Crystal & Symmetry & Case & Method & Result \\
\hline
Al6Cu3Fe & #156 & - & r2SCAN meta-GGA & energy above hull 19 meV/atom; cohesive energy 4.02 eV/atom; states at Fermi level 0.25 per eV per atom; unenhanced Sommerfeld coefficient 5.9 mJ/(mol K²); density 4.72 g/cm³ \\
Sc3CoIn & P63/mmc & -1.6% uniaxial strain along [1-100] & PBEsol+DMFT & electronic heat capacity coefficient γ 13.100 mJ/(mol K²) \\
MoMnCoGa & F-43m & - & PBEsol+DMFT & electronic heat capacity coefficient γ 23.636 mJ/(mol K²) \\
CuY3S & #62 & - & r2SCAN meta-GGA & energy above hull 59 meV/atom; cohesive energy 4.81 eV/atom; states at Fermi level 0.45 per eV per atom; unenhanced Sommerfeld coefficient 5.30 mJ/(mol K²); density 4.93 g/cm³ \\